First-principles data

crystal  symmetry  system  functional  remark  result
tetragonal Ba3Co4Si16  I4/mmm, #139  -  r2SCAN  -  formation energy -0.17 eV per atom
monoclinic Pr5Ru2O12  C2/m, #12  -  r2SCAN  -  mean spins with what they induce (Ru) 2.5 μB
tetragonal AgBiMo2O8  I-4, #82  -  r2SCAN  without LO-TO splitting  highest zone-center phonon 870 cm⁻¹
monoclinic HfZrTiNi2Pd2As4  Pm, #6  -  r2SCAN  -  electrons per atom (filled shells, Hf 5d) 3.2; band centre from the Fermi level (filled shells, Hf 5d) -3.29 eV; electrons per atom (filled shells, Zr 4d) 3.0; band centre from the Fermi level (filled shells, Zr 4d) -3.05 eV; electrons per atom (filled shells, Ti 3d) 3.0; band centre from the Fermi level (filled shells, Ti 3d) -2.33 eV
PdF5  C2/c  -  r²SCAN+rVV10  -  elastic constant (C11) 39.9 GPa; elastic constant (C12) 11.1 GPa; elastic constant (C13) 23.4 GPa; elastic constant (C22) 40.6 GPa; elastic constant (C23) 16.4 GPa; elastic constant (C33) 117 GPa
Ni2ZnB  C2/m  -  r2SCAN  -  elastic constant (C44) 81.7 GPa; elastic constant (C55) 73.6 GPa; elastic constant (C66) 123 GPa; elastic constant (C15) 14.2 GPa; elastic constant (C25) 7.6 GPa; elastic constant (C35) -7.4 GPa
orthorhombic MgGa2SnN4  Pmn21, #31  -  BSE on r²SCAN  -  linear dichroism of the N K edge 1.35 Mb; depth of the N K edge's first peak under the conduction band by the Bethe-Salpeter equation -1.3 eV
monoclinic Li2CrVO4  C2/m, #12  at a temperature of 300 K  r²SCAN+U  -  median speed (heat carriers along the worst direction) 3.3 km/s; median lifetime (heat carriers along the worst direction) 6.6 ps
orthorhombic LaTh2Mn3C6  Amm2, #38  u: 5.7, j: 0.67, double counting: fixed, bands: r2scan, kelvin: 600  r²SCAN+DMFT at 600 K with U = 5.7 eV, J = 0.67 eV and a fixed double counting  -  magnetic ions' share of the states at the poorer edge of the gap by DMFT, taken as 0 if there is no gap or a wide band sets it 0.00 %
CsKFeCl4  P21  -  r²SCAN+U+rVV10  -  hole mass (along a) 7.0 m_e; hole mass (along b) 8.5 m_e
cubic Zn4InSn  F-43m, #216  -  r2SCAN  elastically unstable  density 7.44 g/cm³
hexagonal Mg3CoPd2Sn3  P-62m, #189  -  r2SCAN  -  shear modulus 40.2 GPa; Young's modulus 105 GPa; Poisson ratio 0.31; density 7.17 g/cm³; hydrostatic bulk modulus 89.2 GPa; universal anisotropy index 0.23
triclinic CaNbO4  P-1, #2  vacancy-mediated calcium self-diffusion, ion charge: 2, path: the easiest  r²SCAN on a learned potential's paths  -  migration barrier 1.53 eV
cubic BaPtGe  P213, #198  conduction-band electrons  HSE06+SOC  -  Seebeck coefficient at 600 K (doping 1e+18 per cm³) 12 μV/K; Seebeck coefficient at 600 K (doping 1e+19 per cm³) 12 μV/K; Seebeck coefficient at 600 K (doping 1e+20 per cm³) 12 μV/K; Seebeck coefficient at 600 K (doping 1e+21 per cm³) 8 μV/K
cubic MnNiRuSi  F-43m, #216  -  r2SCAN  -  unscreened plasma energy of free electrons 4.73 eV; lowest plasmon 19.98 eV; sunlight absorbed by an opaque piece 49 %; daylight through a 10 nm film 23 %; mean interband ε2 from 800 to 2500 nm 14
cubic Sc6BBi2  Fm-3m, #225  -  r2SCAN  -  unscreened plasma energy of free electrons 2.08 eV; lowest plasmon 14.22 eV; sunlight absorbed by an opaque piece 53 %; daylight through a 10 nm film 25 %; mean interband ε2 from 800 to 2500 nm 21
monoclinic Hf2PtGe  P21/m, #11  +0.5% equibiaxial strain in (001)  r2SCAN  -  lattice constant a 5.434 Å; lattice constant b 3.863 Å; lattice constant c 7.680 Å; density 13.67 g/cm³; mean distance to the nearest neighbour 2.675 Å; shortest distance from Ge to its first shell of neighbours 2.618 Å
Ag(001) on LiYF4(112) (scheelite structure)  -  -  r²SCAN+rVV10  -  spacing 2.28 Å
Sn5Te  C2/m  -  r²SCAN+SOC  -  calculated band gap 0.00 eV
rhombohedral BaCaIn2Cl6  R3, #146  -  r²SCAN+SOC  -  valence spin splitting 0.00 meV; conduction spin splitting 38 meV; conduction spin splitting coefficient α 0.25 eV Å
orthorhombic strontium hexafluorozirconate(111) surface  Cmme, #67  F termination above F and ZrF  r2SCAN  -  surface energy 0.57 J/m²
HfS3/MoO3 heterobilayer  -  -  r²SCAN+rVV10  unreliable, as it has next to no gap  binding energy 10.7 meV/Å²; spacing 2.98 Å; interface dipole -0.594 eV
tetragonal Ba4InO  I41/a, #88  -  r2SCAN  -  mean Bader charge (Ba) 0.99 e; mean Bader charge (In) -2.45 e; mean Bader charge (O) -1.51 e
orthorhombic Ta2CoB2  Immm, #71  -  r2SCAN  -  volume 10.9 Å³ per atom